First-principles data

HSE06 run on CaNi(CO3)2 [R-3] finished: calculated E_g (direct) = 5.71 eV
vdW-DF2 run on CdSiP2 (cadmium silicon diphosphide) [I-42d] finished: mean atomic volume = 23.1 Å3/atom
PET-OMAD-S (machine-learned potential) run on ScMgNO [P4/mmm], 2.5 GPa finished: lowest ω_opt(Γ) (< 0 if imaginary) = 253.3 cm⁻¹, lattice thermal conductivity (κ_xx + κ_yy + κ_zz)/3 at 300 K = 25.91 W/m·K, 300 K lattice thermal conductivity (LTC) transverse to the c axis = 26.96 W/m·K, lattice contribution to the c-axis thermal conductivity at 300 K = 23.82 W/m·K, directionally averaged lattice thermal conductivity at 300 K without isotope scattering = 26.78 W/m·K
PBEsol run on Fe2Rh3Au3Al4 [I4/mmm] finished: calculated density = 10.99 g/cm^3, average nearest-neighbor distance ⟨d_NN⟩ = 2.627 Å, lattice parameter a = 3.956 Å, unit-cell parameter c = 21.62 Å, average distance from Rh to its 8 nearest neighbors = 2.676 Å, average distance from Au to its 8 nearest neighbors = 2.675 Å